{"compound": "Cs₂AgAsI₆", "space_group": "Fm3̄m", "method": "r2SCAN+rVV10", "unit cell volume [Å³]": 1575, "number of atoms in the cell": 40}
{"compound": "YPtAs", "space_group": "P63/mmc", "method": "r2SCANh", "unit cell volume (12 atoms) [Å³]": 240.5, "volume per atom [Å³]": 20.04}
{"compound": "RaAgCoF6", "space_group": "F-43m", "method": "r2SCAN+U", "unit cell volume [Å³]": 520.6, "number of formula units Z": 4, "volume per atom [Å³]": 14.46}
{"compound": "La₂CeAs₃", "space_group": "I4/mmm", "method": "DFT (r2SCAN)", "unit cell volume (12 atoms) [Å³]": 351.4}
{"compound": "KGd₂CuSe₄", "space_group": "Cmcm", "method": "r2SCAN+rVV10", "unit cell volume (32 atoms) [Å³]": 822.4, "volume per atom [Å³]": 25.70}
{"compound": "KIn3Cl4", "space_group": "R3m", "method": "r2SCAN+rVV10", "unit cell volume (hexagonal axes, Z = 3) [Å³]": 656.6, "volume per atom [Å³]": 27.36}
{"compound": "VPtSe₄", "space_group": "P2/m", "method": "PBE+D3(BJ)", "unit cell volume [Å³]": 120.2, "number of atoms in the cell": 6}
{"compound": "AgBa2ReO6", "space_group": "Fm-3m", "method": "DFT-PBEsol", "unit cell volume [Å³]": 589.6, "number of atoms in the cell": 40, "volume per atom [Å³]": 14.74}
{"compound": "Pd₂RuPtSi₈", "space_group": "Pmm2", "method": "DFT (r2SCAN)", "unit cell volume (Z = 1) [Å³]": 186.6}
{"compound": "Sc2Se2S", "space_group": "R3m", "method": "r2SCAN+rVV10", "unit cell volume (hexagonal axes, 15 atoms) [Å³]": 349.9}
{"compound": "rock-salt strontium monoxide", "space_group": "Fm3̄m", "method": "optPBE-vdW", "unit cell volume (Z = 4) [Å³]": 141.1}
{"compound": "Be₂SiO₄ (beryllium orthosilicate)", "space_group": "R3̄", "method": "PBE0", "unit cell volume (hexagonal axes, 126 atoms) [Å³]": 1106}
{"compound": "Zr₂Ti₅C₃N₄", "space_group": "R3m", "method": "DFT-PBEsol", "unit cell volume (hexagonal axes) [Å³]": 433.5, "number of atoms in the cell": 42, "volume per atom [Å³]": 10.32}
{"compound": "Ga2PN", "space_group": "P-4m2", "method": "DFT-PBEsol", "unit cell volume [Å³]": 61.44, "number of atoms in the cell": 4}
{"compound": "PbSnO3", "space_group": "P4/mbm", "method": "DFT (r2SCAN)", "unit cell volume (10 atoms) [Å³]": 135.4}
{"compound": "VO2", "space_group": "C2/m", "method": "DFT-PBEsol", "unit cell volume [Å³]": 181.8, "number of atoms in the cell": 18}
{"compound": "Li₂PbGeS₃Se", "space_group": "Cc", "method": "hybrid DFT (HSE06)", "unit cell volume [Å³]": 699.6, "number of atoms in the cell": 32, "volume per atom [Å³]": 21.86}
{"compound": "CuAg₃Au₃In₅", "space_group": "P3m1", "method": "DFT (r2SCAN)", "unit cell volume (Z = 1) [Å³]": 260.1}
{"compound": "Fe3CoMn3", "space_group": "Cm", "method": "MACE-MPA-0 (machine-learned potential)", "unit cell volume (14 atoms) [Å³]": 150.0, "volume per atom [Å³]": 10.72}
{"compound": "Mg₂Pb₄TeSSe₄", "space_group": "C2/m", "method": "DFT (r2SCAN)", "unit cell volume (24 atoms) [Å³]": 647.5}
{"compound": "CsLaO₂", "space_group": "P6₃/mmc", "method": "r2SCAN+D4", "unit cell volume [Å³]": 167.9, "number of atoms in the cell": 8}
{"compound": "Ba8Zr3Sb4O24", "space_group": "I4/mmm", "method": "hybrid DFT (HSE06)", "unit cell volume (Z = 2) [Å³]": 1134}
{"compound": "Cd₂HgSe₃", "space_group": "Cc", "method": "Stillinger-Weber (force field)", "unit cell volume (Z = 4) [Å³]": 668.0}
{"compound": "Ca₂ScAlO₅", "space_group": "Pnma", "method": "hybrid DFT (HSE06)", "unit cell volume (36 atoms) [Å³]": 456.8}
{"compound": "V₃Zn₂", "space_group": "I4/mmm", "method": "DFT (r2SCAN)", "unit cell volume (10 atoms) [Å³]": 133.7, "volume per atom [Å³]": 13.37}
{"compound": "Y₂Pt₂Au", "space_group": "Immm", "method": "PET-OMat-S (machine-learned potential)", "unit cell volume [Å³]": 215.4, "number of formula units Z": 2}
{"compound": "ScPbIO6", "space_group": "P312", "method": "DFT (r2SCAN)", "unit cell volume (9 atoms) [Å³]": 132.0}
{"compound": "BaAu₃Ga₂", "space_group": "P6/mmm", "method": "AM05", "unit cell volume (6 atoms) [Å³]": 126.7}
{"compound": "Fe2P-type Pt₂Ge", "space_group": "P6̄2m", "method": "rev-vdW-DF2", "unit cell volume [Å³]": 140.4, "number of formula units Z": 3, "volume per atom [Å³]": 15.60}
{"compound": "CsNaSiH₆", "space_group": "P312", "method": "DFT (r2SCAN)", "unit cell volume [Å³]": 145.0, "number of formula units Z": 1, "volume per atom [Å³]": 16.11}
{"compound": "Mn3Fe3SbP2", "space_group": "P-6", "method": "MACE-MPA-0 (machine-learned potential)", "unit cell volume (Z = 1) [Å³]": 112.1, "volume per atom [Å³]": 12.46}
{"compound": "Na₂CdSiSe₄", "space_group": "I4̄2m", "method": "PET-MAD-S 1.6 (machine-learned potential)", "unit cell volume [Å³]": 380.7, "number of atoms in the cell": 16}